Calculated properties

[MACE-MPA-0 (machine-learned potential)] B2 CoAl: unit-cell volume (Z = 1) = 23.16 Å³